AgVO3·H2O (Pnma, No. 62), Ag vacancy | r²SCAN+rVV10 with HSE06 band edges (remark: further charges may be stable) | transition level above valence band (0/-1) 0.99 eV | transition level below conduction band (0/-1) 2.34 eV
tetragonal VIr | DFT (r2SCAN) (remark: metallic, and in good metals electrons carry most of the heat) | bulk over shear modulus 2.01 | longitudinal sound speed 5.57 km/s | transverse sound speed 3.05 km/s | mean sound speed 3.40 km/s | Debye temperature 423 K | minimum lattice thermal conductivity 1.1 W/(m K)
bromellite (BeO), -1.5% uniaxial strain parallel to [0001] | hybrid DFT (HSE06) | calculated smallest direct gap 9.582 eV; vs lab value: unstrained BeO (P63mc): band gap = 10.6 eV
Sr2LuIrO6 (P21/c, No. 14) | DFT (r2SCAN) | rms displacement along one axis at 0 K (Sr) 0.042 Å | rms displacement along one axis at 0 K (Lu) 0.028 Å | rms displacement along one axis at 0 K (Ir) 0.025 Å | rms displacement along one axis at 0 K (O) 0.059 Å